Computed values

[DFT (r2SCAN)] Na2LiInBr2Cl4 (P1, no. 1), +1.6% [100] uniaxial strain: maximum first-shell bond length around bromine = 3.058 Å, mean transverse strain ε_trans = -0.446 %